Crystal  Space group  Method  Result
LaLuAl$_2$O$_6$  P-3m1  r²SCAN  volume of the conventional unit cell (Z = 1) 123.7 Å³; volume per atom 12.37 Å³
ZrSiC2  P63mc  GGA-PBE  cell volume V (Z = 2) 108.0 Å³; volume per atom 13.50 Å³
ZrSc2Pt3In3  Amm2  HSE12  unit cell volume (18 atoms) 346.3 Å³
Al4B4N4AsP3  P-6m2  PBE+D3(BJ)  unit cell volume (16 atoms) 228.4 Å³
LiSr$_3$AlAs$_2$Se$_2$  P2/m  r2SCAN+rVV10  unit cell volume (Z = 2) 468.2 Å³
pyrochlore cadmium pyrotantalate  -  GGA-PBEsol  cell volume V (88 atoms) 1123 Å³; volume per atom 12.76 Å³
CaScGe$_2$  P2$_1$/m  GGA-PBEsol  volume of the conventional unit cell (Z = 2) 167.9 Å³
Sc$_7$Ta$_2$Al$_7$  Fmm2  r²SCAN  unit cell volume 19510 Å³; number of formula units Z 64
Ti2Cu3  C2/m  HSEsol  unit cell volume 134.4 Å³; number of atoms in the cell 10
VFe$_3$  Fm-3m  revTPSS  unit cell volume 179.4 Å³; number of formula units Z 4
MnGaAl2  I4/mmm  GGA-PBEsol  unit cell volume 110.0 Å³; number of atoms in the cell 8; volume per atom 13.75 Å³
CaMg$_2$Sb$_2$  P-3m1  DFT-LDA  unit cell volume (5 atoms) 135.5 Å³
La$_2$CdSi$_2$  P4/mbm  r²SCAN  unit cell volume 253.6 Å³; number of atoms in the cell 10
cadmium sulphide  P6$_3$mc  rSCAN  volume of the conventional unit cell 203.4 Å³; number of formula units Z 4
TiCuB  R-3m  GGA-PBEsol  unit-cell volume (hexagonal axes) 205.2 Å³; number of formula units Z 6
LiZnAuSn  F-43m  r2SCAN+SOC  unit-cell volume (Z = 4) 277.4 Å³
PbSnI$_4$  Pmm2  HSE06+D3  conventional cell volume (Z = 1) 241.7 Å³; volume per atom 40.28 Å³
BaPt2Ge2  C2/c  r²SCAN  cell volume 465.4 Å³; number of formula units Z 4; volume per atom 23.27 Å³
fluorite-type lead(II) fluoride  -  GGA-PBE  conventional cell volume (Z = 4) 216.1 Å³
Mn$_5$Ni  P-62m  GGA-PBEsol  conventional cell volume (Z = 1) 61.59 Å³
In4TeSeS2  R3m  DFT-LDA  unit cell volume (hexagonal axes, 24 atoms) 669.8 Å³
Ti$_2$FeB$_2$  P4/mbm  r²SCAN  unit cell volume (Z = 2) 102.5 Å³; volume per atom 10.25 Å³
cubic perovskite strontium ferrate(IV)  -  optB88-vdW  unit cell volume (Z = 1) 56.35 Å³
Ba$_2$Pb$_2$Pa$_2$O$_{11}$  Cmmm  r²SCAN  cell volume V (Z = 2) 577.3 Å³